First-principles data

* monoclinic Ag$_5$Ba$_2$S$_6$Y (space group C2/m): r²SCAN with spin–orbit coupling spin-orbit-induced spin splitting in the valence band 0.00 meV, k-linear spin-splitting coefficient of the valence band 0.00 eV Å, conduction-band spin splitting 0.00 meV, spin-splitting strength α in the conduction band 0.00 eV Å
* C4H14Br4N2Pd (space group P21/c): r²SCAN with spin–orbit coupling spin-orbit-induced spin splitting in the valence band 0.00 meV, k-linear spin-splitting coefficient of the valence band 0.00 eV Å, conduction-band spin splitting 0.00 meV, spin-splitting strength α in the conduction band 0.00 eV Å
* α-BaCu$_4$S$_3$: r²SCAN with spin–orbit coupling spin-orbit-induced spin splitting in the valence band 0.00 meV, k-linear spin-splitting coefficient of the valence band 0.00 eV Å, conduction-band spin splitting 0.00 meV, spin-splitting strength α in the conduction band 0.00 eV Å